First-principles data

monoclinic InPt2Ba3 (space group P2_1/c, #14)
functional: DFT (r2SCAN)
energy of formation: -0.75 eV/atom

trigonal Al3Ga2BiAs6 (space group P3m1, #156)
functional: SOGGA
energy of formation: -0.17 eV/atom

monoclinic AlIn2 (space group C2/c, #15)
functional: DFT (r2SCAN)
energy of formation: 0.09 eV/atom

tetragonal Na3PO4
functional: DFT (r2SCAN)
energy of formation: -2.34 eV/atom
experiment: formation enthalpy -1920 kJ/mol (298 K)

tetragonal NiLi2Ge2 (space group I4_1/amd, #141)
functional: DFT (r2SCAN)
energy of formation: -0.32 eV/atom

orthorhombic NbO(N2H6)F5·H2O (space group Pnma, #62)
functional: r²SCAN+rVV10
energy of formation: -1.62 eV/atom

BaZrP2 (space group R-3m)
functional: PET-OMat-S (machine-learned potential)
energy of formation: -1.14 eV/atom

Tl2MgSnS4 (space group I-42m)
functional: r²SCAN+rVV10
energy of formation: -0.78 eV/atom